At the r2SCAN meta-GGA level, BaTaO3 in Pm-3m shows a states at the Fermi level per eV per atom of its element (Ba 5d) of 0.066, a states at the Fermi level per eV per atom of its element (Ta 5d) of 0.92 and a states at the Fermi level per eV per atom of its element (O 2p) of 0.048. At the r²SCAN+U+rVV10 level, SrFe3Cl12 in R3c shows a states at the Fermi level per eV per atom of its element (Sr 4d) of 0.014, a states at the Fermi level per eV per atom of its element (Fe 3d) of 0.21 and a states at the Fermi level per eV per atom of its element (Cl 3p) of 0.71. According to r2SCAN meta-GGA, AuNbRu in Cmcm has a states at the Fermi level per eV per atom of its element (Nb 4d) of 0.57, a states at the Fermi level per eV per atom of its element (Ru 4d) of 0.36 and a states at the Fermi level per eV per atom of its element (Au 5d) of 0.055. At the r2SCAN meta-GGA level, Er5Si4 in Pnma shows a states at the Fermi level per eV per atom of its element (Er 5d) of 0.96 and a states at the Fermi level per eV per atom of its element (Si 3p) of 0.20. At the r2SCAN meta-GGA level, N3OSn4Ti8 in P-3m1 shows a states at the Fermi level per eV per atom of its element (Ti 3d) of 1.31, a states at the Fermi level per eV per atom of its element (Sn 5s) of 0.035, a states at the Fermi level per eV per atom of its element (Sn 5p) of 0.23, a states at the Fermi level per eV per atom of its element (O 2p) of 0.12 and a states at the Fermi level per eV per atom of its element (N 2p) of 0.068. According to r2SCAN meta-GGA, Mo2W in C2/m has a states at the Fermi level per eV per atom of its element (W 5d) of 0.37 and a states at the Fermi level per eV per atom of its element (Mo 4d) of 0.45. At the r2SCAN meta-GGA level, GaHf3Ru4 in R-3m shows a states at the Fermi level per eV per atom of its element (Hf 5d) of 0.34, a states at the Fermi level per eV per atom of its element (Ru 4d) of 0.35, a states at the Fermi level per eV per atom of its element (Ga 4s) of 0.082 and a states at the Fermi level per eV per atom of its element (Ga 4p) of 0.31. According to r2SCAN meta-GGA, LaNi2Ge3 in I4/mmm has a states at the Fermi level per eV per atom of its element (La 5d) of 0.68, a states at the Fermi level per eV per atom of its element (La 4f) of 0.086, a states at the Fermi level per eV per atom of its element (Ni 3d) of 0.59, a states at the Fermi level per eV per atom of its element (Ge 4s) of 0.035 and a states at the Fermi level per eV per atom of its element (Ge 4p) of 0.29. According to r2SCAN meta-GGA, Au3IrMg4 in P4/mmm has a states at the Fermi level per eV per atom of its element (Ir 5d) of 0.27 and a states at the Fermi level per eV per atom of its element (Au 5d) of 0.044. At the r2SCAN meta-GGA level, Ba5Pt5Zn2 in C2/m shows a states at the Fermi level per eV per atom of its element (Ba 5d) of 0.25, a states at the Fermi level per eV per atom of its element (Pt 5d) of 0.084 and a states at the Fermi level per eV per atom of its element (Zn 3d) of 0.004. According to r2SCAN meta-GGA, HfNb14Zr in Cmmm has a states at the Fermi level per eV per atom of its element (Hf 5d) of 1.17, a states at the Fermi level per eV per atom of its element (Zr 4d) of 1.22 and a states at the Fermi level per eV per atom of its element (Nb 4d) of 1.20. At the r2SCAN meta-GGA level, LaPtGa2Ge in I4mm shows a states at the Fermi level per eV per atom of its element (Ge 4p) of 0.19. At the r2SCAN meta-GGA level, Bi4PtRh2 in Fdd2 shows a states at the Fermi level per eV per atom of its element (Rh 4d) of 0.92, a states at the Fermi level per eV per atom of its element (Pt 5d) of 0.45, a states at the Fermi level per eV per atom of its element (Bi 6s) of 0.078 and a states at the Fermi level per eV per atom of its element (Bi 6p) of 0.46. At the r2SCAN meta-GGA level, Ge6Ni4Sr in I-42m shows a states at the Fermi level per eV per atom of its element (Sr 4d) of 0.26, a states at the Fermi level per eV per atom of its element (Ni 3d) of 0.53, a states at the Fermi level per eV per atom of its element (Ge 4s) of 0.092 and a states at the Fermi level per eV per atom of its element (Ge 4p) of 0.33. At the r2SCAN meta-GGA level, AlSnZn in P4/nmm shows a states at the Fermi level per eV per atom of its element (Zn 3d) of 0.015, a states at the Fermi level per eV per atom of its element (Al 3p) of 0.25, a states at the Fermi level per eV per atom of its element (Sn 5s) of 0.10 and a states at the Fermi level per eV per atom of its element (Sn 5p) of 0.45. According to r2SCAN meta-GGA, AlAu4Ga2La in R-3m has a states at the Fermi level per eV per atom of its element (La 5d) of 0.74, a states at the Fermi level per eV per atom of its element (La 4f) of 0.088, a states at the Fermi level per eV per atom of its element (Au 5d) of 0.083, a states at the Fermi level per eV per atom of its element (Ga 4s) of 0.055, a states at the Fermi level per eV per atom of its element (Ga 4p) of 0.38 and a states at the Fermi level per eV per atom of its element (Al 3p) of 0.25. At the r2SCAN meta-GGA level, Rh4ZnGe2 in P4/mmm shows a states at the Fermi level per eV per atom of its element (Rh 4d) of 0.42, a states at the Fermi level per eV per atom of its element (Zn 3d) of 0.013, a states at the Fermi level per eV per atom of its element (Ge 4s) of 0.030 and a states at the Fermi level per eV per atom of its element (Ge 4p) of 0.16. At the r2SCAN meta-GGA level, CoFe6Pt in R-3m shows a states at the Fermi level per eV per atom of its element (Fe 3d) of 0.31, a states at the Fermi level per eV per atom of its element (Co 3d) of 0.41 and a states at the Fermi level per eV per atom of its element (Pt 5d) of 0.19. At the r2SCAN meta-GGA level, Fe3Hf2Ti in P4/mmm shows a states at the Fermi level per eV per atom of its element (Hf 5d) of 0.14, a states at the Fermi level per eV per atom of its element (Ti 3d) of 0.25 and a states at the Fermi level per eV per atom of its element (Fe 3d) of 0.33. According to r2SCAN meta-GGA, Au2CuSn4 in C2/m has a states at the Fermi level per eV per atom of its element (Cu 3d) of 0.11, a states at the Fermi level per eV per atom of its element (Au 5d) of 0.10, a states at the Fermi level per eV per atom of its element (Sn 5s) of 0.097 and a states at the Fermi level per eV per atom of its element (Sn 5p) of 0.41. According to r²SCAN+rVV10, Ag2BiCaSb in P4/nmm has a states at the Fermi level per eV per atom of its element (Ca 3d) of 0.099, a states at the Fermi level per eV per atom of its element (Ag 4d) of 0.045, a states at the Fermi level per eV per atom of its element (Bi 6s) of 0.053, a states at the Fermi level per eV per atom of its element (Bi 6p) of 0.46, a states at the Fermi level per eV per atom of its element (Sb 5s) of 0.008 and a states at the Fermi level per eV per atom of its element (Sb 5p) of 0.26. According to r2SCAN meta-GGA, B4Os4Sm in P42/n has a states at the Fermi level per eV per atom of its element (Sm 5d) of 0.33, a states at the Fermi level per eV per atom of its element (Os 5d) of 1.27 and a states at the Fermi level per eV per atom of its element (B 2p) of 0.19. At the r2SCAN meta-GGA level, CuGa2Ir2NiTi2 in P-4m2 shows a states at the Fermi level per eV per atom of its element (Ti 3d) of 0.80, a states at the Fermi level per eV per atom of its element (Ni 3d) of 0.25, a states at the Fermi level per eV per atom of its element (Ir 5d) of 0.27, a states at the Fermi level per eV per atom of its element (Cu 3d) of 0.27, a states at the Fermi level per eV per atom of its element (Ga 4s) of 0.023 and a states at the Fermi level per eV per atom of its element (Ga 4p) of 0.25. According to r2SCAN meta-GGA, Ga8In3Sn3 in Immm has a states at the Fermi level per eV per atom of its element (In 5s) of 0.13, a states at the Fermi level per eV per atom of its element (In 5p) of 0.28, a states at the Fermi level per eV per atom of its element (Ga 4s) of 0.10, a states at the Fermi level per eV per atom of its element (Ga 4p) of 0.26, a states at the Fermi level per eV per atom of its element (Sn 5s) of 0.090 and a states at the Fermi level per eV per atom of its element (Sn 5p) of 0.38. At the r2SCAN meta-GGA level, NScSnTi2 in P4/mmm shows a states at the Fermi level per eV per atom of its element (Sc 3d) of 0.68, a states at the Fermi level per eV per atom of its element (Ti 3d) of 1.28, a states at the Fermi level per eV per atom of its element (Sn 5s) of 0.019, a states at the Fermi level per eV per atom of its element (Sn 5p) of 0.17 and a states at the Fermi level per eV per atom of its element (N 2p) of 0.10. According to r2SCAN meta-GGA, Eu2H7Rh in C2/c has a states at the Fermi level per eV per atom of its element (Eu 5d) of 0.030, a states at the Fermi level per eV per atom of its element (Eu 4f) of 0.48, a states at the Fermi level per eV per atom of its element (Rh 4d) of 0.028 and a states at the Fermi level per eV per atom of its element (H 1s) of 0.003. At the r2SCAN meta-GGA level, AuPd3Ti in P-1 shows a states at the Fermi level per eV per atom of its element (Ti 3d) of 1.03, a states at the Fermi level per eV per atom of its element (Pd 4d) of 0.20 and a states at the Fermi level per eV per atom of its element (Au 5d) of 0.079. At the r2SCAN meta-GGA level, NNiSiSr in P4/nmm shows a states at the Fermi level per eV per atom of its element (Sr 4d) of 0.20, a states at the Fermi level per eV per atom of its element (Ni 3d) of 0.48, a states at the Fermi level per eV per atom of its element (Si 3p) of 0.30 and a states at the Fermi level per eV per atom of its element (N 2p) of 0.21. According to r2SCAN meta-GGA, AuGaSc2 in P4/mmm has a states at the Fermi level per eV per atom of its element (Sc 3d) of 0.69, a states at the Fermi level per eV per atom of its element (Au 5d) of 0.10, a states at the Fermi level per eV per atom of its element (Ga 4s) of 0.030 and a states at the Fermi level per eV per atom of its element (Ga 4p) of 0.27. At the r2SCAN meta-GGA level, ReSc3Te2Y3 in P-62m shows a states at the Fermi level per eV per atom of its element (Y 4d) of 0.93, a states at the Fermi level per eV per atom of its element (Sc 3d) of 0.66, a states at the Fermi level per eV per atom of its element (Re 5d) of 0.49, a states at the Fermi level per eV per atom of its element (Te 5s) of 0.004 and a states at the Fermi level per eV per atom of its element (Te 5p) of 0.041. According to r2SCAN meta-GGA, ScRuSi in P-62m has a states at the Fermi level per eV per atom of its element (Sc 3d) of 0.28, a states at the Fermi level per eV per atom of its element (Ru 4d) of 0.19 and a states at the Fermi level per eV per atom of its element (Si 3p) of 0.11. According to r2SCAN meta-GGA, AsCaRh6Sb3 in P-6m2 has a states at the Fermi level per eV per atom of its element (Ca 3d) of 0.21, a states at the Fermi level per eV per atom of its element (Rh 4d) of 0.68, a states at the Fermi level per eV per atom of its element (Sb 5s) of 0.035, a states at the Fermi level per eV per atom of its element (Sb 5p) of 0.32, a states at the Fermi level per eV per atom of its element (As 4s) of 0.007 and a states at the Fermi level per eV per atom of its element (As 4p) of 0.29.